Computed values

Compound	Space group	System	Theory	Result
tetragonal ordered Hf0.75Ti0.25O2	I-42m, tetragonal	O 1s XPS peak, reference: IrO2, in space group 136	r²SCAN	binding energy with respect to the top of the valence band 527.89 eV; chemical shift of the core level -2.11 eV; initial-state shift -3.61 eV; core-level shift due to final-state effects 1.50 eV
monoclinic Cs4SnO4	P21/c, monoclinic	Sn 3d5/2 XPS peak	HSE06	binding energy with respect to the top of the valence band 480.69 eV
cubic CuSc5Se8	F-43m, cubic	Sc 2p3/2 XPS peak	HSE06	binding energy with respect to the top of the valence band 399.33 eV
stannite Cu2HgGeS4	I-42m, tetragonal	S 2p XPS peak, reference: 2H-TaS2, in space group 194	r²SCAN	binding energy with respect to the top of the valence band 162.16 eV; chemical shift of the core level 1.35 eV; initial-state shift 1.09 eV; core-level shift due to final-state effects 0.25 eV
orthorhombic Cu2HgSiS4	Pmn21, orthorhombic	Hg 4f7/2 XPS peak	HSE06	binding energy with respect to the top of the valence band 98.59 eV
hexagonal YInO3	P63cm, hexagonal	Y 3d XPS peak, reference: yttrium, in space group 194	r²SCAN	binding energy with respect to the top of the valence band 154.81 eV; chemical shift of the core level -0.99 eV; initial-state shift -3.38 eV; core-level shift due to final-state effects 2.39 eV
β-As2Te3	R-3m	As 3d5/2 core level	HSE06	binding energy with respect to the top of the valence band 41.31 eV
α-SnS	Pnma, orthorhombic	S 2p XPS peak, reference: 2H-TaS2, in space group 194	r²SCAN	binding energy with respect to the top of the valence band 161.15 eV; chemical shift of the core level 0.34 eV; initial-state shift 0.30 eV; core-level shift due to final-state effects 0.05 eV
ordered Hf0.5Zr0.5O2	P-4m2, tetragonal	Zr 3d XPS peak, reference: zirconium, in space group 194	r²SCAN	binding energy with respect to the top of the valence band 179.49 eV; chemical shift of the core level 0.69 eV; initial-state shift -1.40 eV; core-level shift due to final-state effects 2.10 eV
alpha-quartz SiO2	P3221, trigonal	Si 2p3/2 XPS peak	HSE06	binding energy with respect to the top of the valence band 98.83 eV
rhombohedral Ba3Lu4O9	R32, rhombohedral	O 1s XPS peak, reference: IrO2, in space group 136	r²SCAN	binding energy with respect to the top of the valence band 527.77 eV; chemical shift of the core level -2.23 eV; initial-state shift -3.73 eV; core-level shift due to final-state effects 1.50 eV
orthorhombic ordered Sn0.75Ge0.25O2	Immm, orthorhombic	O 1s XPS peak, reference: IrO2, in space group 136	r²SCAN	binding energy with respect to the top of the valence band 528.73 eV; chemical shift of the core level -1.27 eV; initial-state shift -2.98 eV; core-level shift due to final-state effects 1.71 eV
orthorhombic Bi2TeO6	Cmce, orthorhombic	O 1s XPS peak	HSE06	binding energy with respect to the top of the valence band 527.06 eV
cubic ordered CdTe0.875Se0.125	F-43m, cubic	Te 3d5/2 XPS peak	HSE06	binding energy with respect to the top of the valence band 568.80 eV
cubic Mg3NiO4	Pm-3m, cubic	Mg 2p XPS peak, reference: magnesium, in space group 194	r²SCAN	binding energy with respect to the top of the valence band 48.42 eV; chemical shift of the core level -1.08 eV; initial-state shift -3.22 eV; core-level shift due to final-state effects 2.14 eV
orthorhombic BiNbO4	Pnna, orthorhombic	O 1s XPS peak, reference: IrO2, in space group 136	r²SCAN	binding energy with respect to the top of the valence band 527.83 eV; chemical shift of the core level -2.17 eV; initial-state shift -3.23 eV; core-level shift due to final-state effects 1.06 eV
β-Li3TaO4	C2/c, monoclinic	O 1s XPS peak, reference: IrO2, in space group 136	r²SCAN	binding energy with respect to the top of the valence band 527.86 eV; chemical shift of the core level -2.14 eV; initial-state shift -3.99 eV; core-level shift due to final-state effects 1.85 eV
cubic Zn2Ge3O8	P4332, cubic	Ge 3d5/2 XPS peak	HSE06	binding energy with respect to the top of the valence band 28.17 eV
In2Te5(I)	-	Te 3d XPS peak, reference: NiTe2, in space group 164	r²SCAN	binding energy with respect to the top of the valence band 572.35 eV; chemical shift of the core level -0.27 eV; initial-state shift -0.88 eV; core-level shift due to final-state effects 0.62 eV
trigonal Mg3Nb6O11	P-3m1, trigonal	Nb 3d XPS peak, reference: niobium, in space group 229	r²SCAN	binding energy with respect to the top of the valence band 204.29 eV; initial-state shift 1.28 eV
tetragonal scheelite BiVO4	I41/a	Bi 4f core level, reference: bismuth, in space group 166	r²SCAN	binding energy with respect to the top of the valence band 157.32 eV; chemical shift of the core level 0.32 eV; initial-state shift -0.84 eV; core-level shift due to final-state effects 1.16 eV
Ga3AlSb4	P-43m	Ga 2p core level, reference: gallium, in space group 64	r²SCAN	binding energy with respect to the top of the valence band 1116.75 eV; chemical shift of the core level 0.35 eV; initial-state shift -0.06 eV; core-level shift due to final-state effects 0.40 eV
wolframite-type InTaO4	-	In 3d XPS peak, reference: indium, in space group 139	r²SCAN	binding energy with respect to the top of the valence band 442.37 eV; chemical shift of the core level -1.53 eV; initial-state shift -3.22 eV; core-level shift due to final-state effects 1.69 eV
Bi2(SeO3)2(SeO4)	C2/c	O 1s core level, reference: IrO2, in space group 136	r²SCAN	binding energy with respect to the top of the valence band 528.89 eV; chemical shift of the core level -1.11 eV; initial-state shift -2.67 eV; core-level shift due to final-state effects 1.57 eV
rhombohedral ordered LiTa0.125Nb0.875O3	R3, rhombohedral	Li 1s XPS peak, reference: lithium, in space group 229	r²SCAN	binding energy with respect to the top of the valence band 52.39 eV; chemical shift of the core level -2.31 eV; initial-state shift -4.56 eV; core-level shift due to final-state effects 2.24 eV
delafossite CuAlO2	R-3m	Al 2p core level, reference: aluminium, in space group 225	r²SCAN	binding energy with respect to the top of the valence band 73.66 eV; chemical shift of the core level 0.96 eV; initial-state shift -1.05 eV; core-level shift due to final-state effects 2.01 eV
In7AlAs8	F-43m	As 3d5/2 core level	HSE06	binding energy with respect to the top of the valence band 39.75 eV
tetragonal Cu2MgO4	I41/a, tetragonal	Cu 2p XPS peak, reference: copper, in space group 225	r²SCAN	binding energy with respect to the top of the valence band 933.14 eV; chemical shift of the core level 0.44 eV; initial-state shift 0.69 eV; core-level shift due to final-state effects -0.24 eV
monoclinic C6H11N9O10	P21, monoclinic	C 1s XPS peak, reference: graphite, in space group 194	r²SCAN	binding energy with respect to the top of the valence band 285.30 eV; chemical shift of the core level 0.90 eV; initial-state shift -0.70 eV; core-level shift due to final-state effects 1.60 eV
Y3Al5O12 garnet	-	Al 2p XPS peak, reference: aluminium, in space group 225	r²SCAN	binding energy with respect to the top of the valence band 71.30 eV; chemical shift of the core level -1.40 eV; initial-state shift -3.81 eV; core-level shift due to final-state effects 2.41 eV
triclinic CuWO4	-	W 4f XPS peak, reference: tungsten, in space group 229	r²SCAN	binding energy with respect to the top of the valence band 33.25 eV; chemical shift of the core level 1.85 eV; initial-state shift 0.66 eV; core-level shift due to final-state effects 1.19 eV
cubic ordered InAs0.25P0.75	P-43m, cubic	In 3d XPS peak, reference: indium, in space group 139	r²SCAN	binding energy with respect to the top of the valence band 443.84 eV; chemical shift of the core level -0.06 eV; initial-state shift -0.65 eV; core-level shift due to final-state effects 0.59 eV